First-principles data

We ran rev-vdW-DF2 on SnSiTe$_3$ (P$\bar{3}$1m) (biaxially strained by +0.75% in the (0001) plane) and found that its volume is 31 Å³/atom.

We ran r2SCAN+U on a disordered solid solution of LaV$_x$Ti$_{1-x}$O$_3$ (x = 0.625) (P2$_1$/c) and found that its volume is 12 Å³/atom.

We ran r2SCAN+rVV10 on Ba$_2$Sr$_2$BiSbO (I4mm) (at a temperature of 300 K) and found that its lattice thermal conductivity (a) is 1.9 W/(m K), its lattice thermal conductivity (b) is 1.9 W/(m K) and its lattice thermal conductivity (c) is 0.87 W/(m K).

When RbPbPdF$_6$ (Imma) is calculated with DFT (r2SCAN), the mean electron mass is 2.40 m_e.